Q: What does r²SCAN give for Al<sub>2</sub>Pd<sub>2</sub>Ca [I4/mmm, no. 139]?
A: The unit cell volume (Z = 2) is 189.4 Å³ and the volume per atom is 18.94 Å³.

Q: What does HSE06+D3(BJ) give for Se<sub>2</sub>I<sub>2</sub>BrCl [P1, no. 1]?
A: The unit cell volume is 208.0 Å³ and the number of formula units Z is 1.

Q: What does r²SCAN give for tetragonal CrB [I4<sub>1</sub>/amd, no. 141]?
A: The unit cell volume (Z = 8) is 131.5 Å³.

Task: estimate the r2SCAN+U result for CrMnNiO<sub>4</sub> [C2/c, no. 15].
Answer: unit cell volume 294.0 Å³ and number of formula units Z 4